{"formula": "Cs3LaF7", "sg": "Cm", "xc": "HSE", "computed electronic band gap [eV]": 1.76}
{"formula": "AgNi2IrO6", "sg": "R3", "xc": "HSE", "computed electronic band gap [eV]": 0.00}